Simulation summary

La2NiPaS5 in Cmc21, #36; DFT-r2SCAN; average Bader charge of La 1.85 e; average Bader charge of Ni 0.23 e; average Bader charge of Pa 2.07 e; average Bader charge of S -1.20 e
Ni9Ge2As in P4/mmm, #123; DFT-r2SCAN; average Bader charge of Ni -0.03 e; average Bader charge of Ge 0.22 e; average Bader charge of As -0.14 e
lithium tetrabromogallate (LiGaBr4) in P21/c, #14, (13-3) slab, 0.5 Br (out of LiGaBr4) termination above half a layer of LiGaBr4, LiGaBr3.5 (out of LiGaBr4) and LiGaBr4, from the bulk band edges; DFT-HSE06; CBM depth below vacuum 3.22 eV
La2Rh in Cmcm, #63; DFT-r2SCAN; imaginary part of the interband dielectric function at 3 eV 13; imaginary part of the interband dielectric function at 5 eV 7.7
VMo6 in R-3m, (0001) surface, 18.8 Å film; DFT (LDA); WF 3.93 eV
W3MoTe6Se2 in P-6m2; r²SCAN+rVV10; average Bader charge of W 0.88 e; average Bader charge of Mo 0.65 e; average Bader charge of Te -0.34 e; average Bader charge of Se -0.62 e
MgIn2GaSn2 in Ibam; DFT-r2SCAN; imaginary part of the interband dielectric function at 0.5 eV 110; imaginary part of the interband dielectric function at 0.75 eV 92; imaginary part of the interband dielectric function at 1 eV 82; imaginary part of the interband dielectric function at 1.25 eV 74; imaginary part of the interband dielectric function at 1.5 eV 53; imaginary part of the interband dielectric function at 2 eV 31
C6H18Mn2O16 in P-1, #2; r²SCAN+SOC; spin magnetization 0.32 T